Ru34AlO2 [P-3m1]
functional: DFT-r2SCAN
modulus of rigidity (G): 199.6 GPa
Young's modulus: 499 GPa

CaZn3F8 [Cm]
functional: DFT-r2SCAN
modulus of rigidity (G): 28.0 GPa
Young's modulus: 75.2 GPa
Poisson's ratio σ: 0.34
theoretical density: 4.11 g/cc
bulk modulus −V(∂P/∂V): 79.1 GPa
A^U: 0.51

Ni4PdPt [#12]
functional: DFT-r2SCAN
modulus of rigidity (G): 81.9 GPa
Young's modulus: 217 GPa
Poisson's ratio σ: 0.33
theoretical density: 12.1 g/cc
bulk modulus −V(∂P/∂V): 208 GPa
A^U: 0.83

NaBa4B3N6 [#229]
functional: DFT-r2SCAN
modulus of rigidity (G): 31.9 GPa
Young's modulus: 82.6 GPa
Poisson's ratio σ: 0.30
theoretical density: 4.62 g/cc
bulk modulus −V(∂P/∂V): 67.8 GPa
A^U: 0.05
experiment: density 4.61 g/cm³ (cubic, calculated from X-ray cell)

MnAu3Sn4 [#186]
functional: DFT-r2SCAN
modulus of rigidity (G): 20 GPa
Young's modulus: 57 GPa

RbNa5As2 [P3m1]
functional: r²SCAN+rVV10
modulus of rigidity (G): 11 GPa
Young's modulus: 27 GPa

MgAu8In2 [Immm]
functional: DFT-r2SCAN
modulus of rigidity (G): 18.4 GPa
Young's modulus: 52.4 GPa
Poisson's ratio σ: 0.42
theoretical density: 14.6 g/cc
bulk modulus −V(∂P/∂V): 115 GPa
A^U: 1.0

CoGaCrO4 [#91]
functional: r²SCAN+U
modulus of rigidity (G): 82.2 GPa
Young's modulus: 218 GPa
Poisson's ratio σ: 0.33
theoretical density: 5.65 g/cc
bulk modulus −V(∂P/∂V): 209 GPa
A^U: 0.12

LaAuGaAl2 [#44]
functional: DFT-r2SCAN
modulus of rigidity (G): 47.9 GPa
Young's modulus: 122 GPa
Poisson's ratio σ: 0.28
theoretical density: 7.37 g/cc
bulk modulus −V(∂P/∂V): 90.5 GPa
A^U: 0.24

Co7Ni [#187]
functional: DFT-r2SCAN
modulus of rigidity (G): 96 GPa
Young's modulus: 253 GPa

LiBaBO3 [#14]
functional: DFT-r2SCAN
modulus of rigidity (G): 35.4 GPa
Young's modulus: 91.3 GPa
Poisson's ratio σ: 0.29
theoretical density: 4.46 g/cc
bulk modulus −V(∂P/∂V): 69.1 GPa
A^U: 0.74

La6Mg23Ir [Fm-3m]
functional: DFT-r2SCAN
modulus of rigidity (G): 20.9 GPa
Young's modulus: 53.3 GPa
Poisson's ratio σ: 0.27
theoretical density: 3.35 g/cc
bulk modulus −V(∂P/∂V): 39.2 GPa
A^U: 0.51

Tm5NiPb3 [#193]
functional: DFT-r2SCAN
modulus of rigidity (G): 38.3 GPa
Young's modulus: 96.5 GPa
Poisson's ratio σ: 0.26
theoretical density: 11 g/cc
bulk modulus −V(∂P/∂V): 65.4 GPa
A^U: 0.11

Ca3MgIn [#63]
functional: DFT-r2SCAN
modulus of rigidity (G): 18.6 GPa
Young's modulus: 45.5 GPa
Poisson's ratio σ: 0.22
theoretical density: 2.70 g/cc
bulk modulus −V(∂P/∂V): 27.5 GPa
A^U: 2.0

Ca3PtIn3Si2 [P-62m]
functional: DFT-r2SCAN
modulus of rigidity (G): 45.8 GPa
Young's modulus: 113 GPa
Poisson's ratio σ: 0.23
theoretical density: 5.87 g/cc
bulk modulus −V(∂P/∂V): 69.1 GPa
A^U: 0.32

Y5PSe4 [#139]
functional: DFT-r2SCAN
modulus of rigidity (G): 44.3 GPa
Young's modulus: 113 GPa
Poisson's ratio σ: 0.27
theoretical density: 5.54 g/cc
bulk modulus −V(∂P/∂V): 83.1 GPa
A^U: 1.1